First-principles data

hybrid DFT (HSE06) predicts that Ac2 Lu2 S3 Te3 [Cm] has an E$_{mix}$ (ref. AcLuS$_3$ and AcLuTe$_3$, both Cmcm) of 44.29 meV atom⁻¹.